DFT results

We ran HSE06 on RbV2HS2 (space group P4/mmm) and found that its total magnetic moment is 0.00 μB per formula unit. We ran r²SCAN on Sc4IrCoAu2 (space group R-3m) (remark: another spin order may be lower) and found that its total magnetic moment is 0.82 μB per formula unit. We ran r²SCAN on CaRu2B2O (space group I4/mmm) and found that its total magnetic moment is 0.00 μB per formula unit. We ran r2SCAN+rVV10 on Gd2SnO5 (space group R3m) (remark: the magnetic order is undecided) and found that its total magnetic moment is 0.00 μB per formula unit. We ran r²SCAN on Mg2Ge3O8 (space group C2/m) and found that its total magnetic moment is 0.00 μB per formula unit. When Cu2CdSiSe3S (space group Cm) is calculated with r²SCAN, the total magnetic moment is 0.00 μB per formula unit. We ran PBE+U on Ba3ZnV2O9 (space group P-3m1) and found that its total magnetic moment is 0.00 μB per formula unit. We ran GGA-PBEsol on CaNi5 (space group P6/mmm) and found that its total magnetic moment is 2.14 μB per formula unit. When Bi3NbO7 (space group P-1) is calculated with HSE06, the total magnetic moment is 0.00 μB per formula unit. We ran PBE+U on Na2CoAlF7 (space group Imma) and found that its total magnetic moment is 0.00 μB per formula unit. When BaPbTi2O6 (space group P3m1) is calculated with r2SCANh, the total magnetic moment is 0.00 μB per formula unit. When HfPd (space group P4/mmm) is calculated with r²SCAN, the total magnetic moment is 0.00 μB per formula unit. When Bi2Sn2Te5 (space group P-3m1) is calculated with vdW-DF-cx, the total magnetic moment is 0.00 μB per formula unit. We ran r²SCAN on BiInO4 (space group P2/c) and found that its total magnetic moment is 0.00 μB per formula unit. We ran r2SCAN+U on KAg2MoF6 (space group R-3) (remark: the magnetic order is undecided) and found that its total magnetic moment is 3.0 μB per formula unit. We ran HSE06 on La3NbO7 (space group Cmcm) and found that its total magnetic moment is 0.00 μB per formula unit.